Calculated properties

AgCuHgSnSe₄ (C2, #5) / r2SCAN / conventional cell volume 422.3 Å³ / number of atoms in the cell 16